Calculated properties

We ran a relaxation time of 10 fs in r2SCAN with spin-orbit coupling on Na2AgBi (space group Cmcm) (temperature: 600, doping: 19) and found that its peak power factor with electrons at 600 K for 10 fs is 30.9 μW/(cm K²) and its peak power factor with holes at 600 K for 10 fs is 47.4 μW/(cm K²).